Calculations on Al$_{5}$Ir$_{4}$Rh [P4/mmm, no. 123] with DFT (r2SCAN) yield a bare conduction-electron plasma energy E$_{p}$ of 4.15 eV, a lowest of the three principal unscreened plasma energies of 3.98 eV, a lowest plasmon energy of 21.39 eV, a fraction of incident sunlight absorbed by an opaque specimen of 49 %, a T$_{vis}$ of a 10 nm film of 33 % and an energy width ΔE of the hyperbolic window of 0.00 eV.

Calculations on ordered Ni$_{3}$Ge$_{0.5}$Si$_{0.5}$ [P4/mmm, no. 123] with DFT (r2SCAN) yield a bulk elastic modulus of 227 GPa.